BaMo₂O₂(P₂O₇)₂ (space group P2₁/c, #14) by r2SCAN+U -> max. atomic-sphere spin moment ms 0.43 Bohr magnetons, energy difference E_non-AM − EAM between the most stable non-altermagnetic and altermagnetic orders -0.2 meV per magnetic atom
intermetallic MoCo₂Zn (space group P4/mmm, #123) by r2SCAN -> max. atomic-sphere spin moment ms 1.56 Bohr magnetons
intermetallic Hf₃FeRu₂ (space group P4/mmm, #123) by r2SCAN -> max. atomic-sphere spin moment ms 1.15 Bohr magnetons